{"compound": "orthorhombic YCoIn₂", "space_group": "Cmcm, #63", "method": "r2SCAN", "E_hull [meV atom⁻¹]": 110, "cohesive energy E_c [eV atom⁻¹]": 3.74, "N(E_F) [per eV per atom]": 0.62, "γ_bare [mJ/(mol K²)]": 5.84, "D_calc [g/cm³]": 7.41}
{"compound": "monoclinic Y₄Zr₂In₃N₃", "space_group": "C2/c, #15", "method": "r2SCAN", "E_hull [meV atom⁻¹]": 77, "cohesive energy E_c [eV atom⁻¹]": 5.34, "N(E_F) [per eV per atom]": 0.45, "γ_bare [mJ/(mol K²)]": 12.6, "D_calc [g/cm³]": 6.46}
{"compound": "monoclinic RhIrB", "space_group": "P2₁/m, #11", "method": "r2SCAN", "E_hull [meV atom⁻¹]": 17, "cohesive energy E_c [eV atom⁻¹]": 6.53, "N(E_F) [per eV per atom]": 0.57, "γ_bare [mJ/(mol K²)]": 4.02, "D_calc [g/cm³]": 14.35, "formation energy E_f calculated with spin–orbit coupling (SOC) [eV atom⁻¹]": -0.265}
{"compound": "trigonal CoAlOsO₆", "space_group": "P3̄1c, #163", "method": "r²SCAN+U", "E_hull [meV atom⁻¹]": 97, "N(E_F) [per eV per atom]": 0.06, "γ_bare [mJ/(mol K²)]": 1.17, "D_calc [g/cm³]": 6.80, "formation energy E_f calculated with spin–orbit coupling (SOC) [eV atom⁻¹]": -1.745}
{"compound": "SrPtBi2", "space_group": "Cmcm", "method": "r²SCAN+rVV10", "E_hull [meV atom⁻¹]": 65, "cohesive energy E_c [eV atom⁻¹]": 3.91, "N(E_F) [per eV per atom]": 0.32, "γ_bare [mJ/(mol K²)]": 3.04, "D_calc [g/cm³]": 9.93, "formation energy E_f calculated with spin–orbit coupling (SOC) [eV atom⁻¹]": -0.566}
{"compound": "triclinic Sc₃Mn₈Al", "space_group": "P1, #1", "method": "r2SCAN", "E_hull [meV atom⁻¹]": 65, "cohesive energy E_c [eV atom⁻¹]": 3.57, "N(E_F) [per eV per atom]": 0.89, "γ_bare [mJ/(mol K²)]": 25.1, "D_calc [g/cm³]": 5.04}
{"compound": "hexagonal CaNi₃In₂", "space_group": "P6/mmm, #191", "method": "r2SCAN", "E_hull [meV atom⁻¹]": 107, "cohesive energy E_c [eV atom⁻¹]": 3.66, "N(E_F) [per eV per atom]": 0.37, "γ_bare [mJ/(mol K²)]": 5.22, "D_calc [g/cm³]": 7.02}
{"compound": "monoclinic Sr₂CuPtO₆", "space_group": "P2₁/c, #14", "method": "r2SCAN", "E_hull [meV atom⁻¹]": 59, "cohesive energy E_c [eV atom⁻¹]": 4.65, "N(E_F) [per eV per atom]": 0.45, "γ_bare [mJ/(mol K²)]": 10.6, "D_calc [g/cm³]": 7.25, "formation energy E_f calculated with spin–orbit coupling (SOC) [eV atom⁻¹]": -1.649}
{"compound": "rhombohedral Fe₇Pt₆", "space_group": "R3̄m, #166", "method": "r2SCAN", "E_hull [meV atom⁻¹]": 129, "cohesive energy E_c [eV atom⁻¹]": 5.33, "N(E_F) [per eV per atom]": 0.52, "γ_bare [mJ/(mol K²)]": 16.0, "D_calc [g/cm³]": 14.74, "formation energy E_f calculated with spin–orbit coupling (SOC) [eV atom⁻¹]": -0.176}
{"compound": "hexagonal YbMnGe", "space_group": "P6̄2m, #189", "method": "r2SCAN", "E_hull [meV atom⁻¹]": 17, "cohesive energy E_c [eV atom⁻¹]": 3.66, "N(E_F) [per eV per atom]": 1.06, "γ_bare [mJ/(mol K²)]": 7.53, "D_calc [g/cm³]": 8.36, "formation energy E_f calculated with spin–orbit coupling (SOC) [eV atom⁻¹]": -0.631}
{"compound": "tetragonal ordered SrNi₂Sn₀.₅Ge₁.₅", "space_group": "P4̄m2, #115", "method": "r2SCAN", "E_hull [meV atom⁻¹]": 64, "cohesive energy E_c [eV atom⁻¹]": 4.16, "N(E_F) [per eV per atom]": 0.56, "γ_bare [mJ/(mol K²)]": 6.65, "D_calc [g/cm³]": 6.87, "formation energy E_f calculated with spin–orbit coupling (SOC) [eV atom⁻¹]": -0.449}
{"compound": "triclinic CsHg", "space_group": "P1̄, #2", "method": "r2SCAN", "E_hull [meV atom⁻¹]": 0.0, "cohesive energy E_c [eV atom⁻¹]": 0.83, "N(E_F) [per eV per atom]": 0.73, "γ_bare [mJ/(mol K²)]": 3.42, "D_calc [g/cm³]": 5.67, "formation energy E_f calculated with spin–orbit coupling (SOC) [eV atom⁻¹]": -0.270, "experiment": "density = 5.91 g/cm³ (KHg type, triclinic)"}
{"compound": "tetragonal MnFe₂Co", "space_group": "I4/mmm, #139", "method": "r2SCAN", "E_hull [meV atom⁻¹]": 195, "cohesive energy E_c [eV atom⁻¹]": 4.28, "N(E_F) [per eV per atom]": 0.53, "γ_bare [mJ/(mol K²)]": 4.96, "D_calc [g/cm³]": 7.98}
{"compound": "rhombohedral Rh₃Pd₂", "space_group": "R3̄m, #166", "method": "r2SCAN", "E_hull [meV atom⁻¹]": 30, "cohesive energy E_c [eV atom⁻¹]": 4.87, "N(E_F) [per eV per atom]": 1.31, "γ_bare [mJ/(mol K²)]": 15.45, "D_calc [g/cm³]": 12.21}
{"compound": "hexagonal TiVNi₆", "space_group": "P6̄m2, #187", "method": "r2SCAN", "E_hull [meV atom⁻¹]": 20, "cohesive energy E_c [eV atom⁻¹]": 4.98, "N(E_F) [per eV per atom]": 0.48, "γ_bare [mJ/(mol K²)]": 9.12, "D_calc [g/cm³]": 8.40}
{"compound": "trigonal ScZr₃C₂", "space_group": "P3̄m1, #164", "method": "r2SCAN", "E_hull [meV atom⁻¹]": 98, "cohesive energy E_c [eV atom⁻¹]": 6.69, "N(E_F) [per eV per atom]": 0.51, "γ_bare [mJ/(mol K²)]": 7.26, "D_calc [g/cm³]": 5.39}
{"compound": "orthorhombic La₂Pt₄Zn₅", "space_group": "Fmmm, #69", "method": "r2SCAN", "E_hull [meV atom⁻¹]": 42, "cohesive energy E_c [eV atom⁻¹]": 4.25, "N(E_F) [per eV per atom]": 0.37, "γ_bare [mJ/(mol K²)]": 9.6, "D_calc [g/cm³]": 10.98, "formation energy E_f calculated with spin–orbit coupling (SOC) [eV atom⁻¹]": -0.782}
{"compound": "tetragonal MgRhPtSn", "space_group": "I4̄m2, #119", "method": "r2SCAN", "E_hull [meV atom⁻¹]": 59, "cohesive energy E_c [eV atom⁻¹]": 4.68, "N(E_F) [per eV per atom]": 0.26, "γ_bare [mJ/(mol K²)]": 2.44, "D_calc [g/cm³]": 11.37, "formation energy E_f calculated with spin–orbit coupling (SOC) [eV atom⁻¹]": -0.635}
{"compound": "tetragonal BaMgAl", "space_group": "I4/mmm, #139", "method": "r2SCAN", "E_hull [meV atom⁻¹]": 48, "cohesive energy E_c [eV atom⁻¹]": 2.61, "N(E_F) [per eV per atom]": 0.59, "γ_bare [mJ/(mol K²)]": 4.17, "D_calc [g/cm³]": 3.26}
{"compound": "tetragonal CaMg₄Au₅", "space_group": "P4/mmm, #123", "method": "r2SCAN", "E_hull [meV atom⁻¹]": 15, "cohesive energy E_c [eV atom⁻¹]": 3.25, "N(E_F) [per eV per atom]": 0.33, "γ_bare [mJ/(mol K²)]": 7.8, "D_calc [g/cm³]": 10, "formation energy E_f calculated with spin–orbit coupling (SOC) [eV atom⁻¹]": -0.654}
{"compound": "hexagonal CaCo₂In₉", "space_group": "P6/mmm, #191", "method": "r2SCAN", "E_hull [meV atom⁻¹]": 51, "cohesive energy E_c [eV atom⁻¹]": 2.87, "N(E_F) [per eV per atom]": 0.31, "γ_bare [mJ/(mol K²)]": 8.8, "D_calc [g/cm³]": 7.22}
{"compound": "orthorhombic Ti₆TaZn₅", "space_group": "Immm, #71", "method": "r2SCAN", "E_hull [meV atom⁻¹]": 49, "cohesive energy E_c [eV atom⁻¹]": 3.79, "N(E_F) [per eV per atom]": 0.73, "γ_bare [mJ/(mol K²)]": 20.6, "D_calc [g/cm³]": 7.00, "formation energy E_f calculated with spin–orbit coupling (SOC) [eV atom⁻¹]": -0.173}
{"compound": "trigonal Sc₃Ru₂Zn", "space_group": "P3̄m1, #164", "method": "r2SCAN", "E_hull [meV atom⁻¹]": 11, "cohesive energy E_c [eV atom⁻¹]": 4.92, "N(E_F) [per eV per atom]": 0.42, "γ_bare [mJ/(mol K²)]": 5.94, "D_calc [g/cm³]": 6.61}
{"compound": "Nd3Ir", "space_group": "Pnma", "method": "r2SCAN", "E_hull [meV atom⁻¹]": 1, "N(E_F) [per eV per atom]": 1.00, "γ_bare [mJ/(mol K²)]": 9.48, "D_calc [g/cm³]": 8.68, "total magnetic moment μ_tot excluding 4f electrons [μB per formula unit]": 0.36, "formation energy E_f calculated with spin–orbit coupling (SOC) [eV atom⁻¹]": -0.510}